First-principles data

r²SCAN run on Zn2SiGeN4 (Pc) finished: cell volume = 173.2 Å³, number of formula units Z = 2, volume per atom = 10.82 Å³
rev-vdW-DF2 run on MgSr2I6 (C2/m) finished: cell volume = 751.3 Å³, number of atoms in the cell = 18, volume per atom = 41.74 Å³
r²SCAN run on Ru2Ba5CsH12OF (P4/m) finished: cell volume = 332.4 Å³, number of atoms in the cell = 22
MS2 run on Al2CoRu (I4/mmm) finished: cell volume = 197.0 Å³, number of formula units Z = 4, volume per atom = 12.31 Å³
MACE-MPA-0 (machine-learned potential) run on CuInCaS3 (Cmcm) finished: cell volume (24 atoms) = 483.0 Å³
r²SCAN run on Ga2YLaO6 (Pmc21) finished: cell volume = 229.2 Å³, number of formula units Z = 2
PBE+D3 run on tellurium dioxide (TeO2) (Pmc21) finished: cell volume (Z = 4) = 191.1 Å³
r²SCAN run on lindgrenite (Cu3Mo2O10H2) finished: cell volume (Z = 2) = 417.2 Å³
r²SCAN run on In4Cu3Sr8N5 (Immm) finished: cell volume = 896.8 Å³, number of formula units Z = 2
MACE-MPA-0+D3(BJ) (machine-learned potential) run on SiGeSb2Se6 (R3) finished: cell volume (hexagonal axes, 30 atoms) = 788.3 Å³
GGA-PBEsol run on ScInGaN3 (P3m1) finished: cell volume = 66.39 Å³, number of atoms in the cell = 6
r²SCAN run on HfY4N4 (I4/m) finished: cell volume (Z = 2) = 282.8 Å³